Simulation summary

Crystal, Symmetry, Method, RI at 589 nm (polarization ⊥ c), nc(589 nm)
EuI2N2Sr3, P3m1, r2SCAN+rVV10 shifted to the HSE06 gap, 2.25, 2.49